compound, space group, case, method, remark, result, measured
PbPuF6, No. 166, -, r2SCAN+U, -, width of the fully spin-polarized energy window below the VBM 0.83 eV; opposite-spin CBM relative to the overall CBM 1.01 eV, -
YIn4, No. 11, -, PBEsol, -, DOS near EF (about ±0.2 eV) 0.416 states/eV per atom, -
In6Se7, No. 11, -, r2SCAN+rVV10, -, calculated bandgap energy 0.00 eV, "band gap = 0.34 eV (monoclinic, In6Te7 type, indirect)"
MnPd3Ga, No. 15, -, r2SCAN, -, per-atom electron population of the occupied Mn(3d) states 5.4; occupied Mn 3d band centre relative to EF -3.31 eV; per-atom electron population of the occupied Pd(4d) states 9.4; occupied Pd 4d band centre relative to EF -3.18 eV; per-atom electron population of the occupied Ga(4s) states 1.2; occupied Ga 4s band centre relative to EF -7.13 eV, -
Ba3Ta2O8, No. 166, -, r2SCAN, -, mass density 6.59 g/cm3; signed distance to the hull of all other phases (positive above) 51 meV atom⁻¹; crystal binding energy relative to isolated atoms 6.68 eV atom⁻¹, -
Sc4TiVCo6, No. 12, -, PBEsol+DMFT, -, maximum long-time d-shell magnetic moment in the paramagnetic phase 0.507 Bohr magnetons; largest unscreened (instantaneous) d-shell local moment 1.964 Bohr magnetons; quasiparticle mass enhancement factor m*/mb 1.725, -
La6GaSb2, No. 189, -, r2SCAN+rVV10, -, E_form -0.89 eV atom⁻¹, -
Sr2AgZn3Ge4, No. 115, -, r2SCAN, -, strontium electric field gradient (Vzz) 1.62 ×10²¹ V/m²; asymmetry parameter of the electric field gradient at Sr 0.67; Sr quadrupolar coupling constant CQ (absolute value) 11.9 MHz; position of the highest-frequency peak in the strontium NQR spectrum 1.91 MHz; silver electric field gradient (Vzz) -2.42 ×10²¹ V/m²; asymmetry parameter of the electric field gradient at Ag 0.00, -
CuNiFeTe3, No. 11, -, r2SCAN+rVV10, -, calculated energy band gap of an isolated layer 0.00 eV, -
BaSrIn2Cl6, No. 146, -, r2SCAN+rVV10, -, average QTAIM charge of Ba 1.60 e; average QTAIM charge of Sr 1.63 e; average QTAIM charge of In 0.76 e; average QTAIM charge of Cl -0.79 e, -
La2Rh4AsP3, No. 115, -, r2SCAN, -, average QTAIM charge of La 1.59 e; average QTAIM charge of Rh -0.39 e; average QTAIM charge of As -0.16 e; average QTAIM charge of P -0.48 e, -
CdIn2TiO6, No. 146, -, r2SCAN, -, average volume per atom 12.2 Å^3/atom, -
Y6CdSi2S14, No. 143, -, r2SCAN shifted to the HSE06 gap, -, ordinary-ray index of refraction at a wavelength of 589 nm 2.66; refractive index along the c axis at 589 nm 2.67, -
Sr8P5F, No. 82, holes in the valence band, r2SCAN+SOC, -, "S (300 K, doping 1e+18 cm⁻³) 546 μV/K; S (300 K, doping 1e+19 cm⁻³) 351 μV/K; S (300 K, doping 1e+20 cm⁻³) 171 μV/K; S (300 K, doping 1e+21 cm⁻³) 46 μV/K", -
ZnIn2Se4, R3m, -, SevenNet-l3i5+D3(BJ) (machine-learned potential), -, isotropic shear modulus μ (Hill approximation) 11.62 GPa; Young's modulus (Voigt–Reuss–Hill average) 31.89 GPa; elastic stiffness constant C11 71.77 GPa; elastic stiffness constant C12 37.11 GPa; elastic stiffness constant C13 23.75 GPa; elastic stiffness constant C33 63.60 GPa, -
CaAl2C2, No. 164, -, r2SCAN+SOC, "The undoped crystal's own electrons and holes change the coefficient by 10 μV/K or more up to 10¹⁸ per cm³ at 900 K, and the second set's often at heavier doping and lower temperature too. Those values hang on the gap, and on giving electrons and holes the same relaxation time. r2SCAN usually makes a gap too narrow. HSE06 gives these bands a gap of 1.59 eV", intrinsic Seebeck coefficient at 600 K with DOS scattering -655 μV/K; intrinsic Seebeck coefficient at 900 K with DOS scattering -514 μV/K, -